Simulation summary

According to HSEsol, Cs2AuTaS4 (No. 70) has a volume of the conventional unit cell (Z = 8) of 2028 Å³ and a volume per atom of 31.68 Å³.

According to DFT (r2SCAN), La3AlGe (Fmmm) has a unit cell volume of 1146 Å³, a number of atoms in the cell of 40 and a volume per atom of 28.65 Å³.

According to SOGGA, Sc4AgZn2In (R-3m) has a volume of the unit cell (hexagonal axes) of 462.2 Å³ and a number of atoms in the cell of 24.

At the DFT (r2SCAN) level, ThMn7Pt24 (No. 123) shows a conventional cell volume (32 atoms) of 497.9 Å³.

According to SevenNet-l3i5 (machine-learned potential), TiSiN2O (Cc) has a cell volume of 288.4 Å³ and a number of formula units Z of 4.

At the SevenNet-0 (machine-learned potential) level, Zr2PtAl3 (No. 156) shows a volume of the conventional unit cell (6 atoms) of 109.7 Å³ and a volume per atom of 18.28 Å³.

At the DFT-PBEsol level, Nb2TiGe2 (No. 127) shows a unit cell volume (Z = 2) of 160.7 Å³ and a volume per atom of 16.07 Å³.

According to DFT-PBEsol, MnCo6Pt (No. 123) (remark: doubtful) has a volume of the conventional unit cell of 87.85 Å³ and a number of atoms in the cell of 8.